Simulation summary

formula  symmetry  method  remark  result
BaMn2Sb2  Fmmm  r2SCAN meta-GGA  doubtful: it relaxed to a cell whose proportions differ from the given one's by over 8%  volume of the conventional unit cell (20 atoms) 575.7 Å³
HfTiZr2O8  I-42m  DFT (PBEsol)  -  volume of the conventional unit cell 259.9 Å³; number of atoms in the cell 24; volume per atom 10.83 Å³
hexagonal diamond Si  P63/mmc  PET-MAD-S 1.6 (machine-learned potential)  -  volume of the conventional unit cell 80.85 Å³; number of atoms in the cell 4
Al5Cu2Ti  I4/mmm  r2SCAN meta-GGA  -  volume of the conventional unit cell 227.9 Å³; number of atoms in the cell 16; volume per atom 14.24 Å³
CuZn8Zr3  R3m  r2SCAN meta-GGA  -  volume of the conventional unit cell (hexagonal axes, Z = 3) 569.5 Å³; volume per atom 15.82 Å³
CoNbNi4  F-43m  r2SCAN meta-GGA  -  volume of the conventional unit cell 282.3 Å³; number of formula units Z 4
Ac3AlBeS7  P63  r2SCAN meta-GGA  -  volume of the conventional unit cell 581.3 Å³; number of atoms in the cell 24
geikielite (MgO3Ti)  -  rev-vdW-DF2  -  volume of the conventional unit cell (hexagonal axes, Z = 6) 310.0 Å³
AgCu2PSSe3  Pmn21  r2SCAN meta-GGA  -  volume of the conventional unit cell 333.4 Å³; number of atoms in the cell 16
Ti3RhZn2  P4mm  r2SCAN meta-GGA  -  volume of the conventional unit cell (6 atoms) 91.26 Å³
CaHoPd2  Fm-3m  DFT (PBEsol)  not the ground state  volume of the conventional unit cell 331.6 Å³; number of formula units Z 4
C4H10N8O6  P-1  r2SCAN+rVV10  -  volume of the conventional unit cell (Z = 2) 478.8 Å³; volume per atom 8.550 Å³